Computed values

Te3SeO8 [P-1, no. 2] by DFT-r2SCAN => optical permittivity ε_opt 4.68
rhombohedral Ca3SiO5 [R3m, no. 160] by DFT-r2SCAN => optical permittivity ε_opt 3.04, ionic dielectric constant 6.51, optical index n 1.74, n_max − n_min 0.002, normal-incidence reflectance below the band gap 0.073, electronic part of the polarisability (α_el) 11.8 Å³ per formula unit [experimental value: refractive index = 1.718 (hatrurite, at 589 nm, along c), size of the birefringence = 0.006 (hatrurite, at 589 nm, approximate value, natural mineral)]
BaSrCoO4 [P21/m] by r2SCAN+U and HSE06 (remark: has imaginary modes) => optical permittivity ε_opt 3.69, optical index n 1.92, n_max − n_min 0.049, normal-incidence reflectance below the band gap 0.099, electronic part of the polarisability (α_el) 13.2 Å³ per formula unit, maximum polar LO phonon wavenumber 731 cm⁻¹
Sr2GaWO6 [P21/c, no. 14] by DFT-HSE06 => optical permittivity ε_opt 4.45, optical index n 2.11, n_max − n_min 0.031, normal-incidence reflectance below the band gap 0.127, electronic part of the polarisability (α_el) 15.5 Å³ per formula unit
CaTi2SnO6 [Amm2] by DFT-HSE06 => optical permittivity ε_opt 4.70, optical index n 2.17, n_max − n_min 0.041, normal-incidence reflectance below the band gap 0.136, electronic part of the polarisability (α_el) 16.9 Å³ per formula unit
MgFe2O4 [Cmcm, no. 63] by r2SCAN+U and HSE06 => optical permittivity ε_opt 5.12, ionic dielectric constant 26.8, optical index n 2.26, n_max − n_min 0.047, normal-incidence reflectance below the band gap 0.150, electronic part of the polarisability (α_el) 9.44 Å³ per formula unit [experimental value: MgFe2O4 (magnesioferrite, Fd-3m): refractive index = 2.39 (at 589 nm)]
Ba4Si2Te5Se3 [P1, no. 1] by r2SCAN and r2SCAN+rVV10 => optical permittivity ε_opt 5.97, ionic dielectric constant 6.27, optical index n 2.44, n_max − n_min 0.080, normal-incidence reflectance below the band gap 0.176, electronic part of the polarisability (α_el) 71.4 Å³ per formula unit
Bi2GeO5 [Cm, no. 8] by DFT-HSE06 => optical permittivity ε_opt 4.27, optical index n 2.07, n_max − n_min 0.274, normal-incidence reflectance below the band gap 0.121, electronic part of the polarisability (α_el) 16.2 Å³ per formula unit
AgIr(SO4)2 [C2/m, no. 12] by DFT-HSE06 => optical permittivity ε_opt 3.23, optical index n 1.80, n_max − n_min 0.077, normal-incidence reflectance below the band gap 0.081, electronic part of the polarisability (α_el) 15.3 Å³ per formula unit
CaAgScF6 [P42nm, no. 102] by DFT-r2SCAN => optical permittivity ε_opt 2.31, ionic dielectric constant 4.91, optical index n 1.52, n_max − n_min 0.029, normal-incidence reflectance below the band gap 0.042, electronic part of the polarisability (α_el) 10.0 Å³ per formula unit
CsCuZrSe3 [Cmcm, no. 63] by r2SCAN and r2SCAN+rVV10 => optical permittivity ε_opt 8.53, ionic dielectric constant 63.8, optical index n 2.92, n_max − n_min 1.050, normal-incidence reflectance below the band gap 0.240, electronic part of the polarisability (α_el) 27.0 Å³ per formula unit
Na2BeSiO4 [P21/c] by DFT-r2SCAN => optical permittivity ε_opt 2.49, ionic dielectric constant 4.04, optical index n 1.58, n_max − n_min 0.011, normal-incidence reflectance below the band gap 0.050, electronic part of the polarisability (α_el) 6.80 Å³ per formula unit